Computed values

At the r²SCAN+rVV10 level, amorphous In₂O₃-SnO₂-Al₂O₃ (molar ratio 60.2:30.5:9.3) (remark: a learned potential made the glass; this method failed its lab check; its conductivities tend to be low) shows a Allen-Feldman thermal conductivity (600 K) of 0.880 W/(m K). According to HSE06@PBE, ordered Sn₀.₂₅Ge₀.₇₅O₂ in #12 (-2% uniaxial strain along [100]) has a calculated smallest direct gap of 3.219 eV. At the r²SCAN+rVV10 level, orthorhombic ZnSb in #61 shows a quadrupole coupling size (Sb) of 365 MHz and a highest NQR line (Sb) of 103 MHz. At the DFT (r2SCAN) level, 6H-SiC in P63mc shows a largest longitudinal e of 0.05 C/m², a largest longitudinal d of 0.1 pC/N, a largest shear d of 0.1 pC/N, a size of hydrostatic d of 0.0 pC/N, a largest longitudinal g of 0.9 mV m/N and a largest thickness coupling k2 of 0.0 %. According to r²SCAN+rVV10, La2Se5 in Cmcm has a width of hyperbolic range of 2.13 eV and a mean interband ε2 from 800 to 2500 nm of 3.9. At the r²SCAN+rVV10 level, AgBi(IO3)4 in Cc shows a mean Bader basin volume (Ag) of 18.1 Å³, a mean Bader basin volume (Bi) of 16.6 Å³, a mean Bader basin volume (I) of 16.5 Å³ and a mean Bader basin volume (O) of 14.6 Å³. At the DFT (r2SCAN) level, niobium oxide (NbO₂) in #14 shows a mean Bader basin volume (O) of 12.5 Å³. At the DFT (PBEsol) level, intermetallic Y₃RhPd₂Ga₃ in #189 shows a volume of 18.9 Å³/atom. According to DFT (r2SCAN), intermetallic Sc₄NiPt₃ in #47 has an elastic constant (C11) of 192 GPa, an elastic constant (C12) of 120 GPa, an elastic constant (C13) of 117 GPa, an elastic constant (C22) of 209 GPa, an elastic constant (C23) of 96.3 GPa and an elastic constant (C33) of 205 GPa. According to DFT (r2SCAN), intermetallic Ca₄PdAg in #15 has a nearest neighbours (Ca–Pd) of 2.95 Å and a nearest neighbours (Ca–Ag) of 3.09 Å. At the DFT (r2SCAN) level, sodium zinc oxide (Na₂Zn₂O₃) in #96 shows a gap slope with pressure of 23.2 meV/GPa, a calculated gap slope with log volume of -2.02 eV, a calculated least direct gap slope with log volume of -2.03 eV and a hydrostatic bulk modulus of 86.9 GPa. According to r²SCAN+SOC, p-type conduction in ordered Mg₀.₅Cd₀.₅S in #160 has a Seebeck coefficient at 900 K (doping 1e+18 per cm³) of 745 μV/K, a Seebeck coefficient at 900 K (doping 1e+19 per cm³) of 547 μV/K, a Seebeck coefficient at 900 K (doping 1e+20 per cm³) of 350 μV/K and a Seebeck coefficient at 900 K (doping 1e+21 per cm³) of 166 μV/K.